Calculated properties

| Compound | Space group | Functional | Result |
|---|---|---|---|
| WMoAs₂Br₂ | P3m1, #156 | r2SCAN+rVV10 | unit cell volume 123.8 Å³; number of formula units Z 1 |
| PbZrGeO5 | C2/c | r2SCAN | cell volume V 460.5 Å³; number of formula units Z 4 |
| Cs₂SnBr₄I₂ | I4/mmm, #139 | PET-OMAD-S (machine-learned potential) | cell volume (Z = 2) 680.8 Å³; volume per atom 37.82 Å³ |
| fcc iridium | Fm3̄m, #225 | r2SCAN | conventional cell volume (4 atoms) 56.81 Å³ |